Computed values

alpha-NaVO3 (space group C2/c), at 300 K by r2SCAN => median speed (heat carriers) 2.7 km/s
NaBaPdF6 (space group C2) by r2SCAN => nearest neighbours (Pd–F) 1.96 Å, nearest neighbours (Na–F) 2.23 Å, nearest neighbours (Ba–F) 2.56 Å